Simulation summary

When Mn2CrGeS6 in R3 is calculated with r²SCAN, the local magnetic moment on Cr is 2.70 μB and the local magnetic moment on Ge is -0.06 μB.

When CsNa2Bi intermetallic in R-3m is calculated with PBEsol, the G_VRH is 7.98 GPa, the E_Hill is 18.63 GPa, the c11 is 37.47 GPa, the c12 is 9.02 GPa, the c13 is 2.53 GPa and the c33 is 7.30 GPa.

When the potassium scandium plutonium sulfide K3Sc2PuS6 in C2/m is calculated with r²SCAN, the DOS effective mass md* of the conduction band is 20 m0, the effective density of states at the conduction band edge at room temperature is 2.2e+21 per cm³, the E(next same-spin CB) − E(lowest CB) is 0.11 eV, the density of states effective mass of holes is 18 m0, the valence band effective density of states Nv at room temperature is 1.9e+21 per cm³ and the energy separation to the next valence band of the same spin is 0.00 eV.

When Sr2Cu2MgO2Se2 in I4/mmm is calculated with PBEsol, the hole effective mass (harmonic mean over directions) is 0.503 m0, the G_VRH is 42.04 GPa, the E_Hill is 107.4 GPa, the c11 is 174.8 GPa and the c12 is 56.24 GPa.

When GdAu3Al7 intermetallic in R-3c is calculated with r²SCAN, the Al 3p orbital occupancy per atom is 2.2 and the occupied Al 3p band center relative to the Fermi level is -3.81 eV.

When the copper iron bromide CuFeBr4 in C222_1 is calculated with r²SCAN+U+rVV10, the DOS effective mass md* of the conduction band is 12 m0, the effective density of states at the conduction band edge at room temperature is 1e+21 per cm³, the E(next same-spin CB) − E(lowest CB) is 0.01 eV, the effective mass of holes is 5.1 m0, the density of states effective mass of holes is 8.3 m0 and the valence band effective density of states Nv at room temperature is 6e+20 per cm³.

When the lutetium cadmium sulfide LuCd17S18 in R3m is calculated with HSE06, the theoretical maximum bandgap in the neighbourhood of the Fermi energy is 2.183 eV and the theoretical electronic gap between occupied and empty levels is 0.000 eV.

When the rutile-type iridium oxide (100)/hexagonal hafnium diboride (10-11) interface is calculated with r²SCAN+rVV10, the W_sep is 4.30 J/m^2, the shortest interatomic distance across the interface is 1.98 Å and the work function difference (film minus the substrate) is 1.73 eV.

When MnFe7N2 in I4/mmm is calculated with LDA (remark: not the ground state), the magnetic moment is 1.90 Bohr magnetons per atom.

We ran r²SCAN+rVV10 on SnGeTe3 in P-31m and found that its phonon free energy at 50 K is 19 meV per atom, its phonon free energy at 100 K is 11 meV per atom, its phonon free energy at 200 K is -20 meV per atom, its phonon free energy at 298 K is -62 meV per atom, its phonon free energy at 600 K is -234 meV per atom and its phonon free energy at 1000 K is -523 meV per atom.

We ran r²SCAN with HSE06 band edges on a Sm-for-Cu substitution in tetragonal GaCu2BS4 in No. 82 (2c position, (x, y, z) = (0, 0.5, 0.25)) (remark: further charges may be stable) and found that its N_unpaired (excluding 4f, q = +2) is 0.00, its N_unpaired (excluding 4f, q = 0) is 0.00, its N_unpaired (excluding 4f, q = -2) is 0.00 and its N_unpaired (excluding 4f, q = -3) is 1.

We ran r²SCAN+rVV10 on the lanthanum bromide La2Br5 in P2_1/m (at 300 K) and found that its median phonon MFP for thermal transport is 23 nm, its median group velocity of heat-carrying phonons is 1.6 km s⁻¹ and its median phonon scattering time for heat-carrying modes is 13 ps.

When Sc4SnSbO in Cmcm is calculated with r²SCAN, the distance between the nearest scandium and oxygen atoms is 2.12 Å, the distance between the nearest scandium and tin atoms is 2.94 Å and the distance between the nearest scandium and antimony atoms is 2.95 Å.

When CaGd2O4 in Fd-3m (at 600 K) is calculated with r²SCAN, the percentage ratio of third-order to harmonic forces under classical thermal sampling is 23, the four-phonon share of heat-carrying phonon scattering in per cent is 9 and the coherences' conductivity κC as a percentage of total lattice thermal conductivity is 8.

We ran r²SCAN on LaGa3 intermetallic in C2/m and found that its unscreened Drude plasma energy is 2.73 eV, its minimum Drude plasma frequency over polarization directions is 2.09 eV, its lowest plasmon energy is 13.55 eV, its αs (opaque sample) is 41 %, its luminous transmittance T_lum for a 10 nm thin film is 17 % and its hyperbolic window width is 0.00 eV.

When Ca2TaNO3 in Cmcm is calculated with LDA (remark: doubtful), the hole effective mass (harmonic mean over directions) is 0.402 m0.

When the cadmium selenide (000-1)–gold interface is calculated with r²SCAN with HSE06 band edges (remark: this method failed a lab check: a barrier's change between two contacts on one III–V crystal; this method failed a lab check: a barrier's change between two nitrides or other such compounds on Si or Ge), the Ec − EF at the interface is 0.0393 eV and the EF − Ev at the interface is 1.38 eV. Measurements on Au on CdSe find a Schottky barrier for electrons of 0.49 eV (300 K).

When Y2AgNpO8 in C2/m is calculated with r²SCAN, the formation energy relative to the convex hull is 80 meV per atom, the cohesive energy of the solid is 5.79 eV/atom, the theoretical density is 6.25 g/cm^3 and the E_form (SOC) is -2.644 eV/atom.

When interstitial Se (Se_i) in TeSe2 in R-3m is calculated with HSE06, the ε(2+/+) − Ev is 0.41 eV, the Ec − ε(2+/+) is 0.00 eV, the ε(+/0) − Ev is 0.41 eV and the Ec − ε(+/0) is 0.00 eV.

When V5Cr in Cmmm is calculated with r²SCAN, the saturation magnetisation μ_0M_s is 0.18 T and the degree of spin polarisation at the Fermi energy is 3 %.

We ran r²SCAN with HSE06 band edges on a vacancy on the S sublattice (V_S) in CoAsS in Pmn2_1 and found that its ε(0/-) − Ev is 0.24 eV and its Ec − ε(0/-) is 0.58 eV.

We ran r²SCAN on Th3Pd4 in R-3 (remark: metallic, and in good metals electrons carry most of the heat) and found that its K/G is 5.59, its P-wave velocity VP is 3.41 km s⁻¹, its transverse wave speed cT is 1.30 km s⁻¹, its average sound velocity is 1.47 km s⁻¹, its Debye temperature θD is 155 K and its amorphous limit of the lattice thermal conductivity is 0.42 W/(m·K).

We ran r²SCAN+rVV10 on Tl4PaS4 in C2/m and found that its magnetic moment is 0.00 Bohr magnetons per atom.

We ran PBEsol on Sr2LuPO6 in Fm-3m (started as R-3) and found that its energy relative to the Fm-3m phase is 0.00 meV per atom.

We ran r²SCAN on the silver copper chromium selenide AgCuCr4Se8 in F-43m and found that its Vzz at the Ag nucleus is 0.00 ×10²¹ V/m², its Vzz at the Cu nucleus is 0.00 ×10²¹ V/m², its Vzz at the Cr nucleus is -0.54 ×10²¹ V/m², its EFG asymmetry parameter η at the Cr site is 0.00, its magnitude of e²qQ/h at the Cr site is 1.97 MHz and its highest Cr NQR frequency is 0.987 MHz.

When a vacancy on the S sublattice (V_S) in zinc-blende CdS is calculated with r²SCAN with HSE06 band edges, the zero-phonon transition energy for electron capture by the q = +1 defect is 1.28 eV, the mean phonon energy of the q → q − 1 electron-capture transition with q = +1 is 9 meV and the classical nonradiative multiphonon (NMP) barrier for electron capture in charge state +1 is 0.01 eV.

We ran r²SCAN on Na5P3O10 in C2/c and found that its modulus of rigidity (G) is 24.2 GPa, its E-modulus is 61.3 GPa, its Poisson's ratio ν is 0.26, its theoretical density is 2.64 g/cm^3, its inverse volume compressibility is 41.8 GPa and its universal anisotropy factor AU is 0.82. In experiments on Na5P3O10 (phase not stated), the density is 2.52 g/cm³.

We ran r²SCAN+D4 on the beryllium cadmium selenide BeCdSe2 in P-4m2 (on the lattice of BeZnSe2) (remark: without LO-TO splitting) and found that its highest optical phonon frequency at Γ is 542 1/cm.

We ran r²SCAN on the scandium tantalum germanide ScTaGe in P4/nmm and found that its perceptual lightness L* is 76, its a* coordinate in CIELAB color space is 1, its color parameter b* is 2 and its metric chroma C*ab is 2.

We ran r²SCAN on the magnesium palladium antimonide Mg2Pd5Sb in Pbam and found that its imaginary part of the dielectric constant due to interband transitions at 0.5 eV is 73, its imaginary part of the dielectric constant due to interband transitions at 0.75 eV is 63, its imaginary part of the dielectric constant due to interband transitions at 1 eV is 37, its imaginary part of the dielectric constant due to interband transitions at 1.25 eV is 29, its imaginary part of the dielectric constant due to interband transitions at 1.5 eV is 28 and its imaginary part of the dielectric constant due to interband transitions at 2 eV is 19.

We ran r²SCAN with spin–orbit coupling on Te2Se in R3m (remark: The undoped crystal's own electrons and holes change the coefficient by 10 μV/K or more up to 10¹⁹ per cm³ at 600 K and up to 10²⁰ at 900 K, and the second set's often at heavier doping and lower temperature too. Those values, of which some even have their sign reversed, hang on the gap, and on giving electrons and holes the same relaxation time. r2SCAN usually makes a gap too narrow. HSE06 gives these bands a gap of 0.41 eV) and found that its undoped a-axis Seebeck coefficient at room temperature is -105 μV/K, its undoped a-axis Seebeck coefficient at 600 K is -66 μV/K, its undoped a-axis Seebeck coefficient at 900 K is -56 μV/K, its intrinsic Scc(300 K) is 122 μV/K, its intrinsic Scc(600 K) is 132 μV/K and its intrinsic Scc(900 K) is 110 μV/K.

When Li3Co(CO3)(PO4) in P21/m is calculated with r²SCAN+U, the effective hole mass 21° away from the [10−1] direction is 30 m0.